{"formula": "defect chalcopyrite HgAl2Te4", "xc": "PET-OMAD-S (machine-learned potential)", "lowest optical phonon frequency at Γ (imaginary shown as negative) [cm-1]": 40.25, "average linear CTE at 300 K [10⁻⁶/K]": 6.491, "mode-averaged Grüneisen parameter at T = 300 K": 0.451, "constant-pressure heat capacity (Cp) at 300 K [J/(mol K)]": 165.34, "S(298.15 K) [J/(mol K)]": 295.82}
{"formula": "villiaumite (sodium fluoride) (NaF)", "xc": "GGA-PBE", "average linear CTE at 300 K [10⁻⁶/K]": 34.82, "mode-averaged Grüneisen parameter at T = 300 K": 1.634, "constant-pressure heat capacity (Cp) at 300 K [J/(mol K)]": 47.92, "S(298.15 K) [J/(mol K)]": 53.38, "lab value": "linear thermal expansion coefficient = 33 10⁻⁶/K (single crystal), Grüneisen parameter = 1.499 (rock salt, 295 K, from expansion, bulk modulus, heat capacity), heat capacity = 46.85 J/(mol K) (298 K), standard entropy = 51.5 J/(mol K) (298.15 K)"}
{"formula": "wurtzite ZnTe", "sg": "P63mc", "xc": "PET-OMAD-S (machine-learned potential)", "average linear CTE at 300 K [10⁻⁶/K]": 10.16, "CTE perpendicular to c at 300 K [10⁻⁶/K]": 9.592, "CTE ∥ c at 300 K [10⁻⁶/K]": 11.29, "mode-averaged Grüneisen parameter at T = 300 K": 1.025, "constant-pressure heat capacity (Cp) at 300 K [J/(mol K)]": 48.52, "S(298.15 K) [J/(mol K)]": 82.30, "lab value": "ZnTe (F-43m): linear thermal expansion coefficient = 8.2 10⁻⁶/K (300 K), heat capacity = 11.9 cal/(mol K); ZnTe (zinc blende, F-43m): linear thermal expansion coefficient = 8.36 10⁻⁶/K; ZnTe (zincblende, F-43m): Grüneisen parameter = 0.07 (low-temperature limit, from thermal expansion), standard entropy = 18.68 cal/(mol K) (298 K)"}
{"formula": "TaMo3 intermetallic", "sg": "P4/mmm", "xc": "GGA-PBEsol", "lowest optical phonon frequency at Γ (imaginary shown as negative) [cm-1]": 130.1, "average linear CTE at 300 K [10⁻⁶/K]": 4.950, "CTE perpendicular to c at 300 K [10⁻⁶/K]": 4.635, "CTE ∥ c at 300 K [10⁻⁶/K]": 5.579, "mode-averaged Grüneisen parameter at T = 300 K": 1.589, "constant-pressure heat capacity (Cp) at 300 K [J/(mol K)]": 94.92}
{"formula": "zinc cadmium selenide ZnCd3Se4", "sg": "P-43m", "xc": "GGA-PBEsol", "average linear CTE at 300 K [10⁻⁶/K]": 5.032, "mode-averaged Grüneisen parameter at T = 300 K": 0.560, "constant-pressure heat capacity (Cp) at 300 K [J/(mol K)]": 192.24, "S(298.15 K) [J/(mol K)]": 330.96}
{"formula": "AgGaTe2", "sg": "I-42d", "xc": "GGA-PBEsol", "remark": "doubtful: differences from other cells or methods may come from unequal k-meshes, smearings or other settings", "average linear CTE at 300 K [10⁻⁶/K]": 6.519, "mode-averaged Grüneisen parameter at T = 300 K": 0.715, "constant-pressure heat capacity (Cp) at 300 K [J/(mol K)]": 96.96, "S(298.15 K) [J/(mol K)]": 177.36, "lab value": "linear thermal expansion coefficient = 4.2 10⁻⁶/K, standard entropy = 186.8 J/(mol K) (298 K, EMF)"}
{"formula": "Ti2WAl intermetallic", "sg": "Fm-3m", "xc": "PBEsol, quasi-harmonic to first order, at constant pressure", "Cp at 300 K (PBEsol) [J/(mol K)]": 93.2}
{"formula": "cesium potassium zinc phosphide Cs2K2ZnP2", "sg": "R-3m", "case": "element: K", "xc": "r2SCAN+rVV10, harmonic, at constant volume", "Cv (r2SCAN, harmonic, T = 298 K) [J/(mol K)]": 167.3}
{"formula": "Pd2GaSn intermetallic", "sg": "P63/mmc", "xc": "r2SCAN, harmonic, at constant volume", "Cv (r2SCAN, harmonic, T = 298 K) [J/(mol K)]": 96.4}
{"formula": "indium gallium aluminum antimonide In2GaAlSb4", "sg": "P-42m", "xc": "GGA-PBEsol", "lowest optical phonon frequency at Γ (imaginary shown as negative) [cm-1]": 39.91, "average linear CTE at 300 K [10⁻⁶/K]": 4.395, "mode-averaged Grüneisen parameter at T = 300 K": 0.502, "constant-pressure heat capacity (Cp) at 300 K [J/(mol K)]": 190.48, "S(298.15 K) [J/(mol K)]": 325.12}
{"formula": "cobalt beryllium boride CoBeB", "sg": "Fdd2", "xc": "a learned potential, harmonic, at constant volume, on a structure that the potential relaxed and DFT didn't", "harmonic heat capacity at 298 K by a learned potential [J/(mol K)]": 53.4}
{"formula": "Zn4Te3O", "sg": "P-43m", "xc": "PET-OMAD-S (machine-learned potential)", "average linear CTE at 300 K [10⁻⁶/K]": 8.962, "mode-averaged Grüneisen parameter at T = 300 K": 0.991, "constant-pressure heat capacity (Cp) at 300 K [J/(mol K)]": 189.36, "S(298.15 K) [J/(mol K)]": 296.32}